r²SCAN predicts that Ni₄Cu₃Zn₂ (C2/m, #12) has a ρ × λ (worst axis) of 12.7 ×10⁻¹⁶ Ω m².
r2SCAN+rVV10 predicts that inverse perovskite Ba₃PbO has a calculated band-gap energy (incl. SOC) of 0.00 eV.
r2SCAN+rVV10 predicts that NaMgNpCl₆ (P3̄1c, #163) has a μ_0M_s of 0.20 T.
r2SCAN+U+rVV10 predicts that Mn₃PdO₈ (R3̄m, #166) has a shear modulus of 51.2 GPa, an elastic modulus of 126 GPa, a lateral contraction ratio ν of 0.24, a calculated density of 5.15 g/cc, a K of 47.5 GPa and an A_U of 10.
r²SCAN gives GeSi15 (P-1) a heat of formation of 0.0 eV atom⁻¹.
r²SCAN gives YMgGe (P-62m) a heat of formation of -0.7 eV atom⁻¹.
r²SCAN predicts that Mg₂PdO₄ (Cmmm, #65) has a slope of E_g versus pressure of -2.7 meV/GPa, a calculated ∂E_g/∂(ln V) of 0.32 eV, a calculated change in the smallest direct energy gap per unit volumetric strain of 0.32 eV and a K of 121 GPa.
r²SCAN predicts that La2Mg4RuPd (Amm2) has a lightness (L*) of 80, a color coordinate a* of 1, a yellowness (b*) of 2 and a CIE 1976 a,b chroma of 2.
r²SCAN predicts that Nb₃Mn₂Ga₃ (Immm, #71) has a Bader partial charge averaged over Nb sites of 0.52 e, a Bader partial charge averaged over Mn sites of 0.11 e and a Bader partial charge averaged over Ga sites of -0.60 e.
optB88-vdW gives neodymium hexaboride (NdB₆) (Pm3̄m, #221) a C33 of 461 GPa, a C44 of 67.0 GPa and a C66 of 67.0 GPa. As measured, NdB6 (Pm-3m) has a C44 of 59 GPa (single crystal, 200 K, ultrasonic).
r²SCAN gives LuB3O6 (Ibam) an atomic volume of 10 Å³/atom.
r²SCAN gives rock-salt cadmium selenide an ε_2^inter(3 eV) of 7.0 and an ε_2^inter(5 eV) of 6.8.